Simulation summary

Gd6PuO12 (R-3)
functional: r²SCAN
calculated smallest valence-to-conduction band separation at the same k-point: 1.03 eV

Na2Mn3Cl8 (R-3m)
functional: HSE
calculated smallest valence-to-conduction band separation at the same k-point: 4.97 eV

C18H14N4O6Zn (P-1)
functional: HSE
calculated smallest valence-to-conduction band separation at the same k-point: 2.16 eV
calculated band gap in the presence of spin-orbit coupling: 2.14 eV

Li2SrNpCl8 (#10)
functional: HSE
calculated smallest valence-to-conduction band separation at the same k-point: 3.43 eV

BeScAlTiO6 (P21/c)
functional: HSE
calculated smallest valence-to-conduction band separation at the same k-point: 4.47 eV

Ag2ZnF6 (#14)
functional: HSE
calculated smallest valence-to-conduction band separation at the same k-point: 2.83 eV

Cs3KMo2S8 (#164)
functional: HSE
calculated smallest valence-to-conduction band separation at the same k-point: 2.62 eV
calculated band gap in the presence of spin-orbit coupling: 2.57 eV

C20H12N6O2 (P21/c)
functional: HSE
calculated smallest valence-to-conduction band separation at the same k-point: 3.13 eV
calculated band gap in the presence of spin-orbit coupling: 3.12 eV